| crystal | symmetry | functional | result |
|---|---|---|---|
| CsAgMgTe₂ | I4̄m2 | mBEEF | unit cell volume (Z = 2) 347.2 Å³ |
| CdZnSn₂As₄ | I4̄ | PBEsol | cell volume V 423.1 Å³; number of atoms in the cell 16; volume per atom 26.45 Å³ |
| Pt₃Be₄ | I4/mmm | r2SCAN+rVV10 | cell volume V 151.8 Å³; number of formula units Z 2 |
| AuCuF₆ | P2₁/c | r²SCAN | volume of the conventional unit cell (Z = 2) 226.9 Å³ |
| Pb₂SnNbO₆ | P4/mmm | SevenNet-l3i5 (machine-learned potential) | unit cell volume (10 atoms) 140.3 Å³ |
| KFeIO₆ | P312 | r²SCAN | cell volume V (Z = 1) 132.7 Å³ |
| ZrB | Pnma | r²SCAN | unit cell volume (Z = 4) 108.7 Å³ |
| ZrAuSn | P6̄m2 | r²SCAN | cell volume (6 atoms) 124.2 Å³; volume per atom 20.70 Å³ |
| LaB₂C₂ | I4/mcm | PBEsol | unit cell volume (Z = 4) 226.7 Å³ |
| SrYPb₆ | Fm3̄m | LDA | unit-cell volume (32 atoms) 887.7 Å³ |
| chalcopyrite CuBSe₂ | - | vdW-DF-cx | cell volume 266.7 Å³; number of atoms in the cell 16 |
| Nd2NI3 | C2/m | r2SCAN+rVV10 | volume of the conventional unit cell (Z = 4) 784.8 Å³; volume per atom 32.70 Å³ |
| FeSn2 | I4/mcm | PBEsol | unit cell volume 217.5 Å³; number of atoms in the cell 12 |
| PtCu3Al6 | P3m1 | EAM (force field) | unit-cell volume (10 atoms) 159.6 Å³ |
| η-Nb₃Fe₃N | - | r²SCAN | unit cell volume 1497 Å³; number of atoms in the cell 112 |
| VW₃ | Fm3̄m | PBEsol | unit cell volume (Z = 4) 240.2 Å³; volume per atom 15.02 Å³ |